First-principles data

compound & space group & system & method & net spin moment [μ_B/atom] \\
\hline
hexagonal Al$_2$PtNiTi$_2$ & #187 & - & r2SCAN & 0.00 \\
hexagonal manganese(II) carbodiimide (MnCN$_2$) & #187 & - & OFR2 & 0.00 \\
orthorhombic IrCo$_2$ & #63 & - & r2SCAN & 1.52 \\
hexagonal Be$_3$Sc$_2$C$_3$ & #194 & - & r2SCAN & 0.00 \\
Sr8Pd2Ga & Cm & - & r2SCAN & 0.08 \\
TiAgAu & I4mm & on the lattice of TiPtAu & WC & 0.13 \\
cubic BiAgMg & #216 & - & r²SCAN+rVV10 & 0.00 \\
Cu2MgV2O8 & C2/m & - & r2SCAN & 0.00 \\
Hf2Cr2C3 & C2/m & - & r2SCAN & 0.00 \\
monoclinic GdVO$_8$Se$_2$ & #11 & - & r2SCAN & 0.58 \\
monoclinic Fe$_5$Ni$_2$Li$_5$O$_{12}$ & #10 & - & r²SCAN+U & 1.04 \\
tetragonal AuCoY$_2$ & #123 & - & r2SCAN & 0.00 \\
trigonal IrTlRbCl$_6$ & #149 & - & r²SCAN+rVV10 & 0.00 \\
monoclinic MnCsHP$_3$O$_{10}$ & #5 & - & r²SCAN+U & 0.00 \\
monoclinic BaBOF$_3$ & #14 & - & r2SCAN & 0.00 \\
orthorhombic IrCo$_3$ & #65 & - & r2SCAN & 1.66 \\